We ran r²SCAN on HfPSe [Immm, no. 71] and found that its ε2^inter(0.5 eV) is 27, its ε2^inter(0.75 eV) is 16, its ε2^inter(1 eV) is 9.1, its ε2^inter(1.25 eV) is 6.1, its ε2^inter(1.5 eV) is 5.2 and its ε2^inter(2 eV) is 5.7.

When La5Au2C2 [Pbam] is calculated with r²SCAN, the mean La Bader volume is 26.2 Å³, the mean Au Bader volume is 37.4 Å³ and the mean C Bader volume is 15.7 Å³.

When an yttrium interstitial (Y_i) in orthorhombic yttrium tungstate [Pbcn, no. 60] is calculated with HSE, the (+3/+2) level relative to the valence band maximum is 3.37 eV and the (+3/+2) level's depth below the conduction band minimum is 2.79 eV.

We ran r²SCAN on an Au3Pd2Hf(001) slab [C2/m, no. 12] and found that its specific surface energy is 1.42 J/m².

We ran r2SCAN + spin-orbit coupling on holes in Nb3CuO8 [P2_1/c, no. 14] (remark: The undoped crystal's own electrons and holes change the coefficient by 10 μV/K or more up to 10¹⁹ per cm³ at 600 K and up to 10²⁰ at 900 K, and the second set's often at heavier doping and lower temperature too. Those values, of which some even have their sign reversed, hang on the gap, and on giving electrons and holes the same relaxation time. r2SCAN usually makes a gap too narrow. HSE06 gives these bands a gap of 1.76 eV; The holes are so heavy that they may hop rather than move in bands, which the calculation assumes) and found that its Seebeck coefficient S at T = 900 K and doping concentration 1e+18 cm⁻³ is -175 μV/K, its Seebeck coefficient S at T = 900 K and doping concentration 1e+20 cm⁻³ is 372 μV/K and its Seebeck coefficient S at T = 900 K and doping concentration 1e+21 cm⁻³ is 224 μV/K.

We ran GGA-PBEsol on Co8Rh [I4/mmm, no. 139] and found that its density of states within about 0.4 eV of the Fermi energy is 1.205 states/eV per atom, its spin polarization P close to the Fermi level is -47.18 % and its largest on-site spin moment is 1.727 μB.

When Y2Ag3Cd3 [R3m] is calculated with r²SCAN, the unscreened Drude plasma energy is 4.43 eV, the minimum unscreened plasma energy over polarizations is 4.36 eV, the ħω of the lowest plasmon is 10.62 eV, the plasmonic quality factor −ε1/ε2 at 633 nm is 0.80, the opaque-surface solar absorptance α_sol is 39 % and the visible transmittance T_vis at a film thickness of 10 nm is 45 %.

When Pd8Er3Sb4 [Fm-3m, no. 225] is calculated with r²SCAN, the ε2^inter(3 eV) is 11 and the ε2^inter(5 eV) is 6.6.

When UCu2Tl2S4 [C2/m, no. 12] is calculated with r²SCAN, the U atomic magnetic moment μ(U) is 1.93 μB.

We ran r²SCAN on Fe4Ni5Pt2 [C2/m] and found that its Pt atomic magnetic moment μ(Pt) is 0.33 μB.

When GaZnEr [P6_3/mmc, no. 194] is calculated with r²SCAN, the ħω_p is 4.02 eV, the vF,rms is 5.77 ×10⁵ m/s, the interconnect figure of merit ρλ is 19.9 ×10⁻¹⁶ Ω m², the lowest plasma frequency ωp is 2.59 eV, the largest principal value of ωp is 4.57 eV and the product of bulk resistivity and mean free path (ρ0λ) along the optimal axis is 16.4 ×10⁻¹⁶ Ω m².

When AuPdMg [P6_3/mmc, no. 194] is calculated with r²SCAN, the L* (CIELAB colour) is 83, the CIELAB red-green coordinate a* is 1, the CIELAB b* (+ yellow, − blue) is 4 and the colour coordinate C* (CIELAB) is 4.

When Bi3Co3Nb2Mg [Cc, no. 9] is calculated with r²SCAN, the electron mass 7° off the [101] direction is 1.2 m0, the b-axis electron effective mass is 1.2 m0 and the electron mass 7° off the [10−1] direction is 3.3 m0.

We ran r²SCAN on PtPd2Fe [P4/mmm, no. 123] and found that its ρλ along the worst axis is 10.7 ×10⁻¹⁶ Ω m² and its spin polarization of the current is 54 %.

When GaSc5Sb2 [I4/mcm, no. 140] is calculated with r²SCAN, the Sc 3d orbital occupancy per atom is 1.9, the occupied Sc 3d band center relative to the Fermi level is -1.64 eV, the Ga 4s orbital occupancy per atom is 1.2, the occupied Ga 4s band center relative to the Fermi level is -6.45 eV, the Ga 4p orbital occupancy per atom is 2.7 and the occupied Ga 4p band center relative to the Fermi level is -2.11 eV.

We ran r²SCAN on Mo2ScNaO8 [P-3m1, no. 164] and found that its mean Na Bader volume is 9.2 Å³, its mean Sc Bader volume is 8.4 Å³, its mean Mo Bader volume is 11.1 Å³ and its mean O Bader volume is 17.9 Å³.

When the (001) surface of SrPd5Bi2 [Immm] (11.5 Å film) is calculated with r²SCAN, the specific surface energy is 0.96 J/m².

When PdV2Si2 [Immm, no. 71] is calculated with GGA-PBEsol, the ΔHf is -0.48 eV/atom.

When Nb2VGe6 [C222] is calculated with r²SCAN, the density of electronic states at εF is 0.37 per eV per atom.

When USc2Cs2Se6 [C2/m, no. 12] is calculated with HSE, the calculated direct band gap is 2.59 eV.

We ran r²SCAN on KPuO11N3 [C2/c, no. 15] and found that its mean atomic volume is 14.1 Å^3/atom.

We ran r²SCAN on Ru7TiO16 [Immm, no. 71] (T/K = 300) and found that its lattice thermal conductivity (kL) is 15 W/m·K, its isotopically pure lattice thermal conductivity is 15 W/m·K, its κ_lat (grain size 100 nm) is 8.0 W/m·K, its phonon thermal diffusivity is 5.2 mm²/s, its isochoric heat capacity per unit volume is 2.90 MJ/(m³ K) and its heat-capacity-weighted mean anharmonic linewidth relative to frequency (%) is 1.4.

We ran r2SCAN+U on a random alloy of Ni0.75Co0.25TiO3 [R-3] and found that its mass density is 5.04 g/cc and its excess volume relative to Vegard's law is 0.0 %.

When NbSnF6 [C2/m, no. 12] is calculated with r²SCAN, the spin splitting between the valence band edges is 2.78 eV and the E_CBM(opposite spin) − E_CBM is 0.45 eV.

When Pt3Sn(111) on SiO2(110) (rutile structure) is calculated with r2SCAN+rVV10 (remark: this method failed a lab check: a work of adhesion's change between two substrates), the work of separation is 0.75 J/m², the adhesion energy Wad (capped at twice the metal's surface energy) is 0.75 J/m² and the wetting angle is 124 degrees.

When a MoSe2(0001)/BiNbO4(010) heterostructure is calculated with r2SCAN+rVV10 with HSE06 band edges, the VBO (film relative to the substrate) is 0.62 eV and the CBO (film relative to the substrate) is -2.12 eV.

When NaErCl4 [P2/c] (at 300 K) is calculated with r2SCAN+rVV10, the 100 × F_cubic/F_harmonic at classical thermal displacements is 26, the 100 × τ_4ph⁻¹/τ_total⁻¹ for heat-carrying modes is 18 and the Wigner coherence term as a percentage of total κL is 19.

We ran r²SCAN on Co21Mn2B6 [Fm-3m, no. 225] (under 6 GPa) and found that its lattice parameter a is 10.32 Å, its mass density is 8.529 g/cc, its mean nearest-neighbour (NN) spacing is 2.092 Å, its minimum distance from Mn to its nearest neighbors is 2.368 Å, its maximum first-shell bond length around manganese is 2.368 Å and its ΔV/V is -2.592 %.

When ZnTl2Br8 [C2/m, no. 12] is calculated with r2SCAN+rVV10, the effective electron mass at 2° to the a* axis is 0.33 m0, the b-axis electron effective mass is 0.47 m0 and the electron mass 2° off the c-axis is 0.73 m0.

When PaAgLi2Se4 [P2/m, no. 10] is calculated with r²SCAN, the occupied Se 4p band centre relative to the VBM is -2.85 eV.

We ran r²SCAN on ZnNiV [Pmmn, no. 59] and found that its V-3d N(EF) per eV per V atom is 0.99, its Ni-3d N(EF) per eV per Ni atom is 0.55 and its Zn-3d N(EF) per eV per Zn atom is 0.006.

We ran r²SCAN on BaAgLiF6 [P312, no. 149] and found that its net magnetization is 0.00 μ_B/atom.